DFT results

r²SCAN+rVV10 run on monoclinic Rb2NpSnSe4 (P2/m) finished: 4p orbital population per Rb atom (occupied states) = 6.0, Rb 4p-band center vs. VBM (occupied states) = -11.40 eV, 6d orbital population per Np atom (occupied states) = 2.2, 5f orbital population per Np atom (occupied states) = 4.0, Np 5f-band center vs. VBM (occupied states) = -1.31 eV, 5s orbital population per Sn atom (occupied states) = 1.9
MACE-MPA-0 (machine-learned potential) run on trigonal CoNi4Al5 (P3m1) finished: V/N = 12.8 A^3/atom